Calculated properties

## ScBiFe2O6 in R3, spins alternating (0001) planes
rVV10+U results
remark: doubtful: it includes the strain energy of another functional's geometry
energy difference E − E(FM start): -179.3 meV per Fe atom